DFT results

orthorhombic Cu2 Ge2 Rh1 Si2 Ti2 (Cmce, orthorhombic) / r2SCAN / formation energy: -0.38 eV per atom
monoclinic Bi2 Ca1 Mn2 (P2₁/m, monoclinic) / r2SCAN / formation energy: -0.39 eV per atom
Sr3Ag (Cmcm) / r2SCAN / formation energy: -0.14 eV per atom
cubic B1 Pd32 (Pm-3m, cubic), NM calculation / r2SCAN / formation energy: -0.03 eV per atom
monoclinic C₈H₅F₂N₃S (P2₁/c, monoclinic) / r2SCAN+rVV10 / formation energy: -0.18 eV per atom
NbIBr3 (Immm) / r2SCAN+rVV10 / formation energy: -0.94 eV per atom
tetragonal Mn1 Ru1 (P4/mmm, tetragonal) / rMS-RPBEl / formation energy: 0.02 eV per atom
ScTaO4 (P21/c) / r2SCAN+D3(BJ) / formation energy: -3.48 eV per atom
hexagonal In1 O3 Y1 (P6₃cm, hexagonal) / B3LYP / formation energy: -2.82 eV per atom
zinc-blende TaC / LAK / formation energy: -0.25 eV per atom [measured: TaC (Fm-3m): formation enthalpy = -146.5 kJ/mol (298 K)]
rhombohedral Cl8 Rb6 Zn1 (R-3, rhombohedral) / r2SCAN+rVV10 / formation energy: -2.09 eV per atom
chalcopyrite InGaP₂ / HSE06+D3 / formation energy: -0.39 eV per atom